Computed values

Si₂CGe [Pmc2₁]
functional: DFT (PBEsol)
unit cell volume (Z = 2): 119.1 Å³

SnGeSe4 [C2/m]
functional: r²SCAN+rVV10
remark: doubtful: two programs disagree under rev-vdW-DF2
unit cell volume: 301.7 Å³
number of formula units Z: 2

W4Ag [I4/mmm]
functional: BEEF-vdW
unit cell volume (Z = 2): 166.6 Å³

Ca₂LaP₂ [R3̄m]
functional: r²SCAN+D3(BJ)
unit cell volume (hexagonal axes): 480.6 Å³
number of atoms in the cell: 15

YAu3S3 [Pbcm]
functional: r²SCAN+rVV10
unit cell volume (28 atoms): 667.5 Å³

Na₃AuO₂ [Fmmm]
functional: r2SCAN meta-GGA
unit cell volume: 860.2 Å³
number of atoms in the cell: 48

Sb₂Sc₅N₇ [I4̄m2]
functional: PW91
unit cell volume (Z = 2): 450.6 Å³

TaBP2O9 [P2/c]
functional: r2SCAN meta-GGA
unit cell volume: 300.8 Å³
number of atoms in the cell: 26
volume per atom: 11.57 Å³

VMoC₂ [R3̄m]
functional: r2SCAN meta-GGA
unit cell volume (hexagonal axes): 115.7 Å³
number of atoms in the cell: 12
volume per atom: 9.640 Å³

Rb₂C₆H [P3̄m1]
functional: r²SCAN+rVV10
unit cell volume (Z = 1): 141.7 Å³

Mo₄Cu [I4/m]
functional: DFT (PBEsol)
unit cell volume: 147.1 Å³
number of formula units Z: 2

ZrTi₂SnS₈ [P2/m]
functional: r²SCAN+D3(BJ)
unit cell volume (Z = 1): 253.4 Å³

Mn3Al6C2 [C2]
functional: r2SCAN meta-GGA
unit cell volume: 593.1 Å³
number of atoms in the cell: 44

GeSi₄C₅ [R3m]
functional: GFN1-xTB (tight binding)
unit cell volume (hexagonal axes, 30 atoms): 351.0 Å³
volume per atom: 11.70 Å³

Zr3Sc3Rh4In6 [Amm2]
functional: DFT (PBEsol)
unit cell volume: 621.3 Å³
number of atoms in the cell: 32

KFeMo2O8 [C2/c]
functional: r²SCAN+U
unit cell volume: 794.4 Å³
number of atoms in the cell: 48

InSc₅N₆ [Cm]
functional: DFT (PBE)
unit cell volume: 332.0 Å³
number of formula units Z: 2

LuC₃O₆H₃ [R3m]
functional: DFT (PBEsol)
unit cell volume (hexagonal axes): 351.9 Å³
number of atoms in the cell: 39
volume per atom: 9.023 Å³

MgSn [Pmmn]
functional: r2SCAN meta-GGA
unit cell volume (Z = 6): 290.2 Å³

Zr2TiSSe5 [Cm]
functional: PBE+D3(BJ)
unit cell volume: 408.3 Å³
number of formula units Z: 2

Be3BN3 [P63/mmc]
functional: r2SCAN meta-GGA
unit cell volume (14 atoms): 107.1 Å³
volume per atom: 7.650 Å³

SiSn [C2/c]
functional: r2SCAN meta-GGA
unit cell volume (16 atoms): 428.5 Å³
volume per atom: 26.78 Å³

GaBP₂ [P3m1]
functional: PBEsol+D3(BJ)
unit cell volume (4 atoms): 61.92 Å³

Ta₂WMo₂ [Fmmm]
functional: DFT (PBEsol)
unit cell volume (20 atoms): 325.3 Å³